Computed values

HSEsol predicts that CdSnGeAsP [P1] has a computed least direct gap of 0.64 eV and a density of 5.38 g/cm³.
r²SCAN+rVV10 gives rhombohedral Bi2Se3(0001) grown on rhombohedral KYS2(0001) a work of separation of 0.284 J/m², a shortest distance across of 3.44 Å and an interface dipole of 2.19 eV.
r2SCAN meta-GGA gives Mg6PdSb2 [P-62m] an energy of formation of -0.43 eV/atom.
isotropic Eliashberg theory in PBEsol gives Ba3Sn5 [Cmcm] a superconducting temperature by isotropic Eliashberg theory of 0.5 K.
r2SCAN meta-GGA gives InGa2 [P63/mmc] a resistivity times mean free path along worst axis of 8.66 ×10⁻¹⁶ Ω m².
r2SCAN meta-GGA gives a Fe7SnN2(001) slab [P4/mmm] (top layer FeSn, then N) a work function of 4.33 eV.
r²SCAN+rVV10 with HSE06 band edges gives cubic GaN(110) contacted by cubic ZrC(100) (remark: this method failed a lab check: a barrier's change between two metals on one substrate) an electron barrier of 0.871 eV and a hole barrier of 2.13 eV.
r2SCAN meta-GGA predicts that chalcopyrite CdSiP2 has a lowest optical phonon at the zone centre (negative if imaginary) of 69.37 cm⁻¹.
r²SCAN+rVV10 predicts that hexagonal Si3N4(10-10) grown on double perovskite Ca3WO6(10-1) has a work of separation of 2.72 J/m², a shortest distance across of 1.65 Å and an interface dipole of 1.41 eV.
r²SCAN + SOC gives holes in Mg2AsPO7 [Cm] a highest power factor over relaxation time (300 K) of 8.7 ×10¹⁰ W/(m K² s), a highest power factor over relaxation time (600 K) of 13 ×10¹⁰ W/(m K² s) and a highest power factor over relaxation time (900 K) of 15 ×10¹⁰ W/(m K² s).
r2SCAN meta-GGA predicts that LuMn6Sn6 [P6/mmm] has a volume of 19.0 Å³/atom.
r2SCAN meta-GGA gives an In-for-Ir substitution in IrNi3 [P4/mmm] (on 1 of 8 sublattice sites) a lattice constant a of 2.604 Å, a lattice constant c of 6.969 Å, a mean distance from the doped site to its 12 nearest neighbours of 2.645 Å and a change in volume per atom of 1.188 %.
r²SCAN+rVV10 with HSE06 band edges predicts that HfS2/WSe2 bilayer has an electron barrier from the lower sheet into the upper of -1.32 eV.
r²SCAN shifted to the HSE06 gap gives moganite (SiO2) [C2/c] a refractive index at long wavelengths of 1.52, an electronic permittivity of 2.32, a refractive index at 589 nm of 1.53, a birefringence at long wavelengths of 0.004, a birefringence at 589 nm of 0.004 and a Abbe number of 93. As measured, SiO2 (quartz (amethyst), P3121) has a size of the birefringence of 0.009 (single crystal). As measured, SiO2 (quartz) has a refractive index of 1.544 (at 589 nm, uniaxial crystal). As measured, SiO2 (α-quartz, P3121) has an electronic permittivity of 2.4.
r²SCAN+rVV10 with HSE06 band edges predicts that a Zn-on-Sb antisite in CaZn2Sb2 [P-3m1] has a unpaired electrons (charge -1) of 0.00 and a unpaired electrons (charge -2) of 1.
HSE06 hybrid DFT gives alpha-CeS2 a computed band gap of 1.07 eV.
r2SCAN meta-GGA gives Y7Pt3 [P63mc] a mean Bader basin volume (Y) of 21.8 Å³ and a mean Bader basin volume (Pt) of 39.1 Å³.
r²SCAN+rVV10 gives anti-PbCl2-type Cs2S(100) grown on kesterite Cu2ZnSnS4(100), lattice match 2 a shortest distance across of 3.31 Å.
r2SCAN meta-GGA predicts that a Pd5InSe(101) slab [P4/mmm] (top layer a half layer of Pd, then Pd and Pd) has a surface energy of 1.09 J/m2.
DFT (PBEsol) predicts that CuRh2Pt [I4/mmm] (cell parameters taken from IrRh2Pt) has a resistivity times mean free path, ρλ (in the basal plane) of 8.292 10⁻¹⁶ Ω m² and a resistivity times mean free path, ρλ (along c) of 14.94 10⁻¹⁶ Ω m².
r2SCAN meta-GGA gives VMn4Ru [C2] a log moment slope with log volume of 1.41 and a hydrostatic bulk modulus of 98.8 GPa.
r2SCAN meta-GGA predicts that SiSn [P-6m2] (-0.8% biaxial strain parallel to (0001)) has a volume of 26.8 Å³/atom.
DFT (PBEsol) gives BaSrCo4O8 [P-3] (-3% uniaxial strain along [0001]) a lattice constant a of 5.310 Å, a lattice constant c of 7.877 Å, a density of 5.082 g/cm³, a mean distance to the nearest neighbour of 1.928 Å, a shortest distance from Sr to its first shell of neighbours of 2.453 Å and a longest distance from Sr to its first shell of neighbours of 2.453 Å.
HSE06 + SOC gives electrons in CaB5O7F3 [Cmc21] a Seebeck coefficient at 600 K (doping 1e+18 per cm³) of -521 μV/K, a Seebeck coefficient at 600 K (doping 1e+19 per cm³) of -324 μV/K and a Seebeck coefficient at 600 K (doping 1e+20 per cm³) of -144 μV/K.